[HSE] AlBN2 in Pc, (010) surface, 16.9 Å film: average nearest-neighbor distance = 1.558 Å, film thickness (nucleus to nucleus) = 15.12 Å, shortest interatomic contact = 1.451 Å
[r²SCAN] orthorhombic Ag3VS4 in Pmn21, orthorhombic: frequency of the strongest IR mode = 453 cm⁻¹, maximum IR mode intensity = 1113 km/mol, total integrated IR intensity = 3199 km/mol, maximum polar-mode LO frequency ω_LO = 485 cm⁻¹
[r²SCAN+U] monoclinic MnPdAsO6 in C2/c, monoclinic: first moment of the normalized manganese partial phonon density of states = 240 cm⁻¹, first moment of the normalized palladium partial phonon density of states = 281 cm⁻¹, first moment of the normalized arsenic partial phonon density of states = 296 cm⁻¹, first moment of the normalized oxygen partial phonon density of states = 491 cm⁻¹
[r²SCAN] hexagonal Er5Ge3C in P63/mcm, hexagonal: occupied C 2p band centre relative to E_F = -1.80 eV
[HSE] monoclinic PbMgSnHgTe4 in P2/m, monoclinic: density of states N(E) averaged over approximately E_F ± 0.4 eV = 0.237 states/eV per atom
[r²SCAN] Ca2MgPtO6 in C2/m: absolute local spin moment on Pt including SOC = 0.36 μB, absolute local spin moment on O including SOC = 0.12 μB, net spin magnetic moment including spin–orbit interaction = 1.24 μB per formula unit
[r²SCAN] orthorhombic Ti2FeRh5 in Pbam, orthorhombic: mean net atomic charge of Ti from Bader analysis = 1.54 e, mean net atomic charge of Fe from Bader analysis = 0.58 e, mean net atomic charge of Rh from Bader analysis = -0.73 e
[r²SCAN+U and HSE06] monoclinic BaFe2(P2O7)2 in C2/c, monoclinic: maximum polar-mode LO frequency ω_LO = 1244 cm⁻¹
[r²SCAN] orthorhombic La2Cu3Ga in Pmm2, orthorhombic: ratio of absorption cross-section to particle volume for a small sphere suspended in water at wavelengths of 400 to 700 nm = 26 μm²/μm³, ratio of absorption cross-section to particle volume for a small sphere suspended in water at wavelengths of 700 to 1350 nm = 4.4 μm²/μm³
[r²SCAN+U] Na3Mo(PO4)2 in P-3m1: largest magnetic moment from the spin density integrated over an atomic sphere = 1.74 μB
[PET-OMat-S+D3(BJ) (machine-learned potential)] rhombohedral HgCd6SeTe6 in R3m, rhombohedral: bulk modulus B_0 = 39 GPa
[r²SCAN] hexagonal CaZnOS (calcium zinc oxysulfide) in P63mc, hexagonal, uniaxial strain ∥ [11-20]: +1.5%: lowest optical phonon frequency at Γ (imaginary shown as negative) = 68.13 cm⁻¹, average electronic part of the relative permittivity = 4.442, direction-averaged n(0) = 2.108